Computed values

Compound & Symmetry & Theory & Remark & Result \\
\hline
CsNiPb4 & No. 140 & r²SCAN & - & unit-cell volume (24 atoms) 812.2 Å³ \\
SmBiW2O9 & No. 62 & vdW-DF2 & - & unit-cell volume (Z = 4) 793.0 Å³ \\
FeNiGe2O6 & No. 148 & MACE-MPA-0 (machine-learned potential) & not the ground state & unit-cell volume (hexagonal axes) 341.6 Å³; number of atoms in the cell 30 \\
La2PTe & No. 166 & LDA & - & unit-cell volume (hexagonal axes, Z = 3) 350.7 Å³ \\
dihafnium selenide & No. 194 & revTPSS & - & unit-cell volume (Z = 2) 122.4 Å³ \\
lithium zinc arsenide & No. 166 & BEEF-vdW & - & unit-cell volume (hexagonal axes, 18 atoms) 386.0 Å³; volume per atom 21.45 Å³ \\
PuNBr & No. 129 & r2SCAN+rVV10 & - & unit-cell volume (6 atoms) 120.3 Å³ \\
lautite (CuAsS) & - & PET-MAD-S 1.6 (machine-learned potential) & - & unit-cell volume (12 atoms) 232.1 Å³ \\